DFT results

With DFT (r2SCAN), we obtain for Sr4TiOsO8 in Cmmm a conventional cell volume of 385.6 Å³, a number of formula units Z of 2 and a volume per atom of 13.77 Å³. Calculations on tetragonal Cr1 H12 N4 O4 Pd1 in No. 141 with r²SCAN+rVV10 yield a conventional cell volume (88 atoms) of 797.3 Å³ and a volume per atom of 9.060 Å³. Calculations on BeO in F-43m with rMS-RPBEl yield a conventional cell volume (Z = 4) of 56.61 Å³ and a volume per atom of 7.076 Å³. With vdW-DF3-opt2, we obtain for monoclinic Hf1 Nb4 in No. 12 a conventional cell volume (10 atoms) of 184.7 Å³.